Computed values

At the r²SCAN+rVV10 shifted to the HSE06 gap level, C17H13NO4Ti (P21) shows a refractive index at 589 nm for light polarized along b of 1.95, a refractive index n at 24° from [100] (λ = 589 nm) of 1.96 and a n at 589 nm along the indicatrix axis 17° from the crystallographic c axis of 2.01.
At the r²SCAN+rVV10 shifted to the HSE06 gap level, CsHF (I4/mmm) shows a n(E ⊥ c) at 589 nm of 1.47 and a refractive index along the c axis at 589 nm of 1.51.
At the r²SCAN+rVV10 shifted to the HSE06 gap level, RbUI$_{6}$ (C2/m) shows a n at 589 nm along the indicatrix axis 31° from the crystallographic c axis of 2.38, a refractive index at 589 nm for light polarized along b of 2.81 and a refractive index n at 45° from [100] (λ = 589 nm) of 2.93.
At the r²SCAN+rVV10 shifted to the HSE06 gap level, C$_{5}$H$_{9}$BCl$_{3}$CuNO$_{3}$ (Cc) shows a refractive index at 589 nm for light polarized along b of 1.66, a refractive index n at 4° from [100] (λ = 589 nm) of 1.78 and a refractive index n for 589 nm light polarised almost normal to the a–b plane of 1.80.